{"formula": "Mg₄CaSr₅Ba₆", "sg": "C2/m", "case": "-1% biaxial strain in the (010) plane", "xc": "r2SCAN meta-GGA", "mean atomic volume [Å³/atom]": 49.0}
{"formula": "La2MnO6", "sg": "C2/c", "xc": "r2SCAN+U", "mean atomic volume [Å³/atom]": 14.2}
{"formula": "Bi₁₀Au₄Pd", "sg": "R-3m", "xc": "r2SCAN+rVV10", "mean atomic volume [Å³/atom]": 27.9}
{"formula": "AlIrY", "sg": "P-62m", "xc": "GGA-PBEsol", "mean atomic volume [Å³/atom]": 18.7}
{"formula": "WV₁₄Zr", "sg": "Cmmm", "xc": "r2SCAN meta-GGA", "mean atomic volume [Å³/atom]": 14.3}
{"formula": "Cd3Zn2Te4Se", "sg": "Cm", "case": "at 3 GPa", "xc": "r2SCAN meta-GGA", "mean atomic volume [Å³/atom]": 29.3}
{"formula": "Gd2Re3B6", "sg": "C2/c", "xc": "r2SCAN meta-GGA", "mean atomic volume [Å³/atom]": 12.1}
{"formula": "AlCu₂Ru", "sg": "F-43m", "xc": "TPSS", "mean atomic volume [Å³/atom]": 12.7}